1. AlCdAuTe3 [Cm]: MACE-MPA-0 (machine-learned potential) unit cell volume 394.8 Å³, number of atoms in the cell 12
2. Al11W2Nb2 [C2/m]: PBE unit cell volume 468.6 Å³, number of formula units Z 2
3. Ga2InSb3 [Cc]: r²SCAN unit cell volume 739.7 Å³, number of atoms in the cell 24
4. InAlN2 [P4/mmm]: LAK unit cell volume 43.73 Å³, number of formula units Z 1
5. Al3B4N7 [R3m]: PET-MAD-S 1.6 (machine-learned potential) unit cell volume (hexagonal axes) 328.8 Å³, number of atoms in the cell 42, volume per atom 7.827 Å³
6. LiK3Rb4Br8 [R-3m]: r2SCAN+rVV10 unit cell volume (hexagonal axes) 1711 Å³, number of formula units Z 3
7. Bi4Te5Se [C2/m]: r2SCAN+rVV10 unit cell volume 700.0 Å³, number of formula units Z 2
8. CABB double perovskite: PET-MAD-S 1.6 (machine-learned potential) unit cell volume 1456 Å³, number of atoms in the cell 40
9. FeAu2C4N4 [C2/m]: r²SCAN unit cell volume (Z = 2) 356.2 Å³
10. ZnAu3Y4 [P4/mmm]: r²SCAN unit cell volume (8 atoms) 183.3 Å³
11. AlMg [R-3m]: PET-OMat-S (machine-learned potential) unit cell volume (hexagonal axes, 6 atoms) 116.6 Å³, volume per atom 19.44 Å³
12. magnesium orthosilicate (Mg2SiO4) [P-3m1]: MACE-MPA-0 (machine-learned potential) unit cell volume 152.4 Å³, number of formula units Z 2
13. AlFeLa2O6 [I4/m]: PET-OMat-S (machine-learned potential) unit cell volume (Z = 2) 229.7 Å³
14. Ni2GeSi [P21]: r²SCAN unit cell volume 95.66 Å³, number of formula units Z 2
15. sinoite (disilicon dinitride oxide): PET-OMat-S+D3(BJ) (machine-learned potential) unit cell volume 237.5 Å³, number of atoms in the cell 20
16. SrNb2Ir2 [I4/mmm]: vdW-DF3-opt2 unit cell volume 211.4 Å³, number of formula units Z 2
17. ordered MoS0.75Se0.5Te0.75 [Cm]: PBE+D3(BJ) unit cell volume 492.3 Å³, number of atoms in the cell 24
18. Ga2At3 [I4_1/amd]: PBEsol unit cell volume 695.7 Å³, number of atoms in the cell 20
19. inverse spinel magnesium ferrite [P4_122]: r²SCAN unit cell volume 290.9 Å³, number of atoms in the cell 28
20. alpha-antimony(III) telluride: r2SCANh unit cell volume (hexagonal axes) 511.8 Å³, number of formula units Z 3
21. Na3Pt13B2 [P6/mmm]: r²SCAN unit cell volume 298.8 Å³, number of atoms in the cell 18
22. Fe2CoPt2Ni [P4mm]: r²SCAN unit cell volume 77.59 Å³, number of atoms in the cell 6, volume per atom 12.93 Å³
23. rhombohedral germanium monoselenide: PW91 unit cell volume (hexagonal axes) 140.9 Å³, number of atoms in the cell 6
24. WGeSi [Fdd2]: GAM unit cell volume (Z = 8) 326.7 Å³, volume per atom 13.61 Å³